DFT results

1. BaHfS3 (space group Pnma): r²SCAN rms displacement along one axis at 298 K (Ba) 0.118 Å, rms displacement along one axis at 298 K (Hf) 0.083 Å, rms displacement along one axis at 298 K (S) 0.106 Å
2. europium copper phosphide EuCuP (space group P63/mmc): r²SCAN rms displacement along one axis at 298 K (Eu) 0.083 Å, rms displacement along one axis at 298 K (Cu) 0.087 Å, rms displacement along one axis at 298 K (P) 0.083 Å
3. NiBi2 (space group C2/m): r2SCAN+rVV10 rms displacement along one axis at 298 K (Ni) 0.107 Å, rms displacement along one axis at 298 K (Bi) 0.106 Å
4. hydrogen iodide (space group C2/c): r2SCAN+rVV10 rms displacement along one axis at 298 K (H) 0.300 Å, rms displacement along one axis at 298 K (I) 0.213 Å
5. potassium lutetium oxide KLuO2 (space group R-3m): r²SCAN rms displacement along one axis at 298 K (K) 0.102 Å, rms displacement along one axis at 298 K (Lu) 0.064 Å, rms displacement along one axis at 298 K (O) 0.076 Å
6. intermetallic BaPd5 (space group P6/mmm): r²SCAN rms displacement along one axis at 298 K (Ba) 0.105 Å, rms displacement along one axis at 298 K (Pd) 0.095 Å
7. BaAgScTe3 (space group Cmcm): r2SCAN+rVV10 rms displacement along one axis at 298 K (Ag) 0.138 Å, rms displacement along one axis at 298 K (Ba) 0.119 Å, rms displacement along one axis at 298 K (Sc) 0.113 Å, rms displacement along one axis at 298 K (Te) 0.107 Å
8. zirconium titanium arsenide ZrTiAs (space group I4/mmm): r²SCAN rms displacement along one axis at 298 K (Zr) 0.062 Å, rms displacement along one axis at 298 K (Ti) 0.068 Å, rms displacement along one axis at 298 K (As) 0.062 Å
9. RbAuCl4 (space group C2/c): r2SCAN+rVV10 rms displacement along one axis at 298 K (Rb) 0.183 Å, rms displacement along one axis at 298 K (Au) 0.149 Å, rms displacement along one axis at 298 K (Cl) 0.182 Å
10. strontium niobium oxide SrNb8O14 (space group Pbam): r²SCAN rms displacement along one axis at 298 K (Sr) 0.119 Å, rms displacement along one axis at 298 K (Nb) 0.053 Å, rms displacement along one axis at 298 K (O) 0.074 Å
11. Ca2BeSi2O7 (space group P-421m): r²SCAN rms displacement along one axis at 298 K (Ca) 0.087 Å, rms displacement along one axis at 298 K (Be) 0.077 Å, rms displacement along one axis at 298 K (Si) 0.063 Å, rms displacement along one axis at 298 K (O) 0.086 Å
12. C6H4HgN4S2 (space group C2/c): r2SCAN+rVV10 rms displacement along one axis at 298 K (Hg) 0.156 Å, rms displacement along one axis at 298 K (C) 0.166 Å, rms displacement along one axis at 298 K (N) 0.173 Å, rms displacement along one axis at 298 K (H) 0.242 Å, rms displacement along one axis at 298 K (S) 0.175 Å